1. Ga$_{2}$Bi$_{2}$SrO$_{7}$ in R32, rhombohedral: r2SCAN meta-GGA volume of the unit cell (hexagonal axes, Z = 3) 623.6 Å³
2. Ga$_{2}$Al$_{2}$PAs$_{3}$ in Pm, monoclinic: DFT (PBEsol) volume of the unit cell 177.2 Å³, number of formula units Z 1
3. PdPt$_{2}$ in Fmmm, orthorhombic: OFR2 volume of the unit cell 179.1 Å³, number of formula units Z 4, volume per atom 14.92 Å³
4. PdCs$_{2}$H$_{6}$ in Fm$\bar{3}$m, cubic: SOGGA volume of the unit cell 690.1 Å³, number of formula units Z 4, volume per atom 19.17 Å³
5. YScN$_{2}$ in P4/mmm, tetragonal: DFT (PBEsol) volume of the unit cell (Z = 1) 51.38 Å³, volume per atom 12.84 Å³
6. V$_{3}$NbO$_{10}$ in P1, triclinic: DFT (PBEsol) (remark: doubtful: it relaxed to a cell whose proportions differ from the given one's by over 8%) volume of the unit cell 176.0 Å³, number of atoms in the cell 14, volume per atom 12.57 Å³
7. CuGaSTe in I212121: HISS volume of the unit cell (16 atoms) 364.4 Å³
8. SnSrS$_{2}$ in P2$_{1}$/m, monoclinic: r2SCAN meta-GGA volume of the unit cell 214.0 Å³, number of formula units Z 2, volume per atom 26.74 Å³